Computed values

We ran r2SCAN meta-GGA on Ba3ZnON2 (space group P4/mmm) and found that its average high-frequency dielectric constant ε∞ is 5.84. When half-Heusler ZrIrAs is calculated with r2SCAN meta-GGA, the average high-frequency dielectric constant ε∞ is 16.66. When ordered CdSiAs1.5P0.5 (space group C2) is calculated with r2SCAN meta-GGA, the average high-frequency dielectric constant ε∞ is 10.92.